r2SCAN run on Mg2Zn3Ga2 in C2/m finished: average QTAIM charge of Mg = 1.56 e, average QTAIM charge of Zn = -0.29 e, average QTAIM charge of Ga = -1.12 e
HSE06 run on a-Hf33.33O66.67, substitutional Eu impurity at the Hf site (Eu_Hf), arithmetic mean over sites (remark: this method missed its lab check; a learned potential made the glass) finished: 0 → -1 charge transition level above the valence band top, atoms fixed in the relaxed structure of charge state 0 = 2.66 eV, vertical trap depth below the conduction band edge for q = 0 → -1 = 3.00 eV, -1 → -2 charge transition level above the valence band top, atoms fixed in the relaxed structure of charge state -1 = 5.27 eV, vertical trap depth below the conduction band edge for q = -1 → -2 = 0.39 eV, -2 → -1 charge transition level above the valence band top, atoms fixed in the relaxed structure of charge state -2 = 3.16 eV, vertical trap depth below the conduction band edge for q = -2 → -1 = 2.49 eV
r2SCAN run on SSe2TeY4 in P2/m finished: free-carrier plasma frequency = 3.23 eV, vF,rms = 5.47 ×10⁵ m/s, interconnect figure of merit ρλ = 27.7 ×10⁻¹⁶ Ω m², ωp,min = 2.07 eV, maximum Drude plasma frequency = 3.70 eV, resistivity–mean free path product along the best axis = 21.6 ×10⁻¹⁶ Ω m²
r2SCAN+rVV10 with HSE06 band edges run on MgIn2S4(100) (Fd-3m)/WO3(001) (P4/nmm) finished: valence band offset (MgIn2S4 relative to WO3) = 1.27 eV, conduction band offset (MgIn2S4 relative to WO3) = 2.33 eV